Simulation summary

Ge (Ia-3) / GFN1-xTB (tight binding) / volume of the unit cell (16 atoms) 361.1 Å³ / volume per atom 22.57 Å³
BiAuRa2 (#225) / r2SCAN+rVV10 / volume of the unit cell (16 atoms) 611.0 Å³
PbLi2GeS4 (#121) / HSE06 / volume of the unit cell (16 atoms) 333.6 Å³
hexagonal gallium nitride / r2SCAN+D4 / volume of the unit cell (Z = 2) 45.30 Å³
Ga3Al5O12 (#1) / HSE06 (remark: doubtful: the cell isn't fully relaxed) / volume of the unit cell (20 atoms) 172.8 Å³
ZnNi2ZrO5 (C2) / r2SCAN+U / volume of the unit cell 394.9 Å³ / number of atoms in the cell 36
In2SbBi (#122) / r2SCAN / volume of the unit cell (Z = 4) 590.0 Å³
InScN2 (#129) / HSE06 / volume of the unit cell (8 atoms) 95.29 Å³
Al2GaYN4 (#111) / PET-OMAD-S (machine-learned potential) / volume of the unit cell (Z = 1) 99.19 Å³ / volume per atom 12.40 Å³
Ta3ZnS6 (#193) / PBEsol / volume of the unit cell 360.8 Å³ / number of formula units Z 2
K2BeF4 (Pnma) / PBEsol / volume of the unit cell 404.9 Å³ / number of atoms in the cell 28 / volume per atom 14.46 Å³
SnInZn2Ba (#119) / PBEsol / volume of the unit cell (Z = 2) 244.1 Å³